Simulation summary

At the r2SCAN shifted to the HSE06 gap level, cubic Al3HoO8Pb2 [No. 224] (remark: 4f levels left out) shows a refractive index in the long-wavelength limit of 1.90, an ε∞ of 3.62, a n at 589 nm of 1.95, a constringence of 28, a direct-transition absorption onset at α = 1 × 10⁴ cm⁻¹ of 4.44 eV and a calculated optical absorption onset relative to Eg of 0.36 eV.
According to r2SCAN+U+rVV10, monoclinic Cl8Pu2V [No. 12] has a ΔEf of -2.17 eV per atom.
According to HSE, the (10-10) surface of trigonal NZr2 [No. 164] (8.5 Å thin film) has an E_vac − EF of 3.15 eV.
According to r²SCAN, orthorhombic AlGeZr [No. 63] has a Zr 4d PDOS per atom integrated over occupied states of 3.3, a zirconium 4d band centre (filled states only, Fermi level at zero) of -2.21 eV, an Al 3p PDOS per atom integrated over occupied states of 2.1, an aluminum 3p band centre (filled states only, Fermi level at zero) of -3.08 eV, a Ge 4s PDOS per atom integrated over occupied states of 1.4 and a germanium 4s band centre (filled states only, Fermi level at zero) of -8.65 eV.
According to HSE, bcc Fe has a density of states N(E) averaged over approximately EF ± 0.4 eV of 0.495 states/eV per atom, a degree of spin polarisation around EF of -63.84 % and a largest local spin magnetic moment μ_spin of 2.776 μ_B. When it is measured, the ordered moment is 2.22 μB (bcc, for Fe, polarised neutron diffraction).
According to r2SCAN with HSE06 band edges, interstitial P in β-Si3N4 [P63/m] (in the growth that favours it most) has a formation energy (EF = Eg/2) of 5.98 eV.
According to r²SCAN, cubic AlIn7P8 [No. 216] has a hole Fröhlich mass of 0.55 m_e and an electron Fröhlich mass of 0.11 m_e.
According to r2SCAN+rVV10, Fm-3m NaF(100) on P41212 SiO2(001) has a shortest nearest-neighbor distance across the interface of 1.62 Å.